First-principles data

TbSc4S5 (R-3m)
functional: anisotropic Eliashberg theory in r2SCAN
superconducting temperature by anisotropic Eliashberg theory in r2SCAN: 0.9 K

Cu3Au-type LiAu3
functional: anisotropic Eliashberg theory in r2SCAN
superconducting temperature by anisotropic Eliashberg theory in r2SCAN: 0.0 K